Calculated properties

1. NiSnSb [#216]: PBEsol+DMFT electronic heat capacity coefficient γ 4.818 mJ/(mol K²)
2. Hf3TiAu6 [Amm2]: PBEsol+DMFT electronic heat capacity coefficient γ 32.08 mJ/(mol K²)
3. CaCoPtSi₂ [#119]: PBEsol+DMFT electronic heat capacity coefficient γ 12.960 mJ/(mol K²)
4. AgNi3PdSn [R3m]: PBEsol+DMFT electronic heat capacity coefficient γ 32.940 mJ/(mol K²)
5. RhNiCu₄ [#123]: PBEsol+DMFT electronic heat capacity coefficient γ 15.792 mJ/(mol K²)
6. TiTaCoSi₂ [#119]: PBEsol+DMFT electronic heat capacity coefficient γ 31.020 mJ/(mol K²)
7. Ti₄PtGa [#97], constrained to the Zr₄PtGa lattice: PBEsol+DMFT electronic heat capacity coefficient γ 44.502 mJ/(mol K²)
8. TiAu₂Al(110) surface [#123], 4.3 Å thick film: PBEsol+DMFT electronic heat capacity coefficient γ 26.840 mJ/(mol K²)
9. AlB2-type VB₂(101̄1) surface [#191], 7.8 Å thick film: PBEsol+DMFT electronic heat capacity coefficient γ 3.690 mJ/(mol K²)
10. YRhCoP₂ [#119], constrained to the CaRhCoP₂ lattice: PBEsol+DMFT electronic heat capacity coefficient γ 16.610 mJ/(mol K²)
11. IrCo3Al4 [P4/mmm]: PBEsol+DMFT electronic heat capacity coefficient γ 11.352 mJ/(mol K²)
12. Ti₂Mo₂C₃ [#12], constrained to the Ti₂Cr₂C₃ lattice: PBEsol+DMFT electronic heat capacity coefficient γ 7.119 mJ/(mol K²)
13. CoNiP [P4/nmm]: PBEsol+DMFT electronic heat capacity coefficient γ 1.491 mJ/(mol K²)
14. Be₄RuGe [#216]: PBEsol+DMFT electronic heat capacity coefficient γ 1.650 mJ/(mol K²)
15. La₂Nb₂O₇ [#12], constrained to the La₂Ti₂O₇ lattice: PBEsol+DMFT electronic heat capacity coefficient γ 8.73 mJ/(mol K²)
16. MoTeSe [#31]: PBEsol+DMFT electronic heat capacity coefficient γ 2.466 mJ/(mol K²)